| Formula | Space group | Method | Result |
|---|---|---|---|
| InCu<sub>2</sub>Ag | F-43m | r2SCAN | unit cell volume 247.1 Å³; number of atoms in the cell 16 |
| Cu<sub>4</sub>NdP<sub>2</sub> | Pnnm | r2SCAN | unit cell volume (42 atoms) 617.8 Å³; volume per atom 14.71 Å³ |
| Al<sub>4</sub>CoRu | R-3m | PBEsol | volume of the conventional unit cell (hexagonal axes) 279.7 Å³; number of formula units Z 3; volume per atom 15.54 Å³ |
| CdLiKO<sub>2</sub> | C2/m | r2SCAN | unit-cell volume (Z = 4) 305.1 Å³ |
| Ga<sub>2</sub>InAuLa | Imm2 | PET-OMat-S (machine-learned potential) | cell volume V 227.0 Å³; number of atoms in the cell 10; volume per atom 22.70 Å³ |
| C<sub>2</sub>H<sub>12</sub>B<sub>2</sub>N<sub>2</sub> | P2<sub>1</sub>/c | rVV10 | unit-cell volume 260.3 Å³; number of atoms in the cell 36 |
| NbLa<sub>2</sub>O<sub>4</sub> | Cm | r2SCAN | unit-cell volume 2402 Å³; number of formula units Z 22 |
| PdO | F-43m | PBE | unit cell volume (8 atoms) 117.2 Å³ |
| Ni<sub>3</sub>Mg<sub>2</sub>As | R-3m | LDA | unit cell volume (hexagonal axes, 18 atoms) 233.5 Å³; volume per atom 12.97 Å³ |
| W<sub>3</sub>Te<sub>4</sub> | R-3 | r²SCAN+rVV10 | unit cell volume (hexagonal axes) 1079 Å³; number of formula units Z 6 |
| B2 YAu | Pm-3m | PET-OMAD-S (machine-learned potential) | conventional cell volume 44.64 Å³; number of formula units Z 1 |
| HfNb3O8 | C222 | r2SCAN | conventional cell volume 299.2 Å³; number of formula units Z 2 |